First-principles data

Pt₄S₃Se₅ [P3m1] by rev-vdW-DF2 -> volume of the unit cell 235.6 Å³, number of formula units Z 1
Al₅As₄N [Imm2] by r²SCAN -> unit-cell volume 395.1 Å³, number of formula units Z 2
NaAu(SeO3)2 [P-1] by HSE06 -> unit cell volume 191.9 Å³, number of formula units Z 1, volume per atom 19.19 Å³
CsCl-type CsBr [Pm-3m] by PBE -> unit-cell volume (2 atoms) 84.59 Å³
HfO₈Ti₂Zr [I-4] by PET-OMAD-S (machine-learned potential) -> conventional cell volume (24 atoms) 252.2 Å³
Na2SbF5 [P1] by r²SCAN -> cell volume (Z = 1) 120.6 Å³
CCl₃F₃Ge [C2/m] by SevenNet-l3i5+D3(BJ) (machine-learned potential) -> cell volume V 705.3 Å³, number of atoms in the cell 32, volume per atom 22.04 Å³
Al₂₃V₄ [P6₃/mmc] by r²SCAN -> volume of the conventional unit cell (Z = 2) 851.0 Å³, volume per atom 15.76 Å³
MnO₈Sr₄W [Cmmm] by PBE+U -> unit cell volume (Z = 2) 421.4 Å³
CsTiOSe [Pmm2] by MACE-MPA-0 (machine-learned potential) -> unit-cell volume (Z = 1) 113.6 Å³
CrP4O11 [P21/c] by r2SCAN+U -> unit cell volume (64 atoms) 885.1 Å³, volume per atom 13.83 Å³
Au₂Cs₃CuSb₂ [C2/m] by r²SCAN -> unit cell volume (Z = 2) 586.1 Å³
B2 LiMg by WC -> volume of the unit cell 40.25 Å³, number of atoms in the cell 2, volume per atom 20.13 Å³
CaSbSc [P4/nmm] by OFR2 -> conventional cell volume (6 atoms) 159.2 Å³
LaCo2Ga9 [P6/mmm] by r²SCAN -> cell volume V (12 atoms) 202.3 Å³
Cl₅Fr₆ [C2/m] by r2SCAN+rVV10 -> cell volume V (22 atoms) 1073 Å³, volume per atom 48.77 Å³
chalcopyrite AgGaSe2 [I-42d] by r²SCAN -> unit cell volume (Z = 4) 398.1 Å³
CoNb₃S₆ [P6₃22] by r2SCAN+rVV10 -> unit cell volume 344.0 Å³, number of atoms in the cell 20
rock-salt MnO by B3LYP -> unit cell volume (8 atoms) 89.12 Å³
Al₂Mo₃O₁₂ [P2₁/c] by PBE+D3 (remark: D3 may have made this false) -> unit cell volume (136 atoms) 2033 Å³, volume per atom 14.95 Å³
CuF₂Li [P4/mmm] by optB88-vdW (remark: doubtful: it relaxed to a cell whose proportions differ from the given one's by over 8%) -> unit cell volume 43.79 Å³, number of formula units Z 1
Tl2TeI6 [P21/c] by r2SCAN+rVV10 -> unit cell volume 721.3 Å³, number of formula units Z 2, volume per atom 40.07 Å³
InNbO4 [P2/c] by PBE+D3 -> unit-cell volume (Z = 2) 146.9 Å³
OSn₂ [P4₂/mcm] by r2SCAN+rVV10 -> unit cell volume (Z = 2) 122.1 Å³
Cd₄HgS₂Se₃ [R3m] by AM05 -> unit-cell volume (hexagonal axes) 822.2 Å³, number of atoms in the cell 30, volume per atom 27.41 Å³
Ge₂Ta [P6₂22] by HSE12s -> unit cell volume (Z = 3) 143.1 Å³, volume per atom 15.90 Å³
BaCa₂Cu₂Ga₂ [R-3m] by PBEsol -> unit cell volume (hexagonal axes) 540.5 Å³, number of atoms in the cell 21, volume per atom 25.74 Å³
Al₃As₃V₂ [R32] by PBEsol -> volume of the conventional unit cell (hexagonal axes) 367.3 Å³, number of atoms in the cell 24
Al₂As₃Ga₂P [Fmm2] by revPBE0+SOC -> volume of the conventional unit cell 721.2 Å³, number of atoms in the cell 32, volume per atom 22.54 Å³
Ba₃MoO₆ [C2/m] by HSE06 -> unit-cell volume 334.7 Å³, number of formula units Z 2
PS₄Sc [P-1] by r2SCAN+D3(BJ) -> unit cell volume 260.8 Å³, number of atoms in the cell 12, volume per atom 21.74 Å³
CdCsNaTe₂ [I-4m2] by PET-OMat-S (machine-learned potential) -> unit cell volume (Z = 2) 380.2 Å³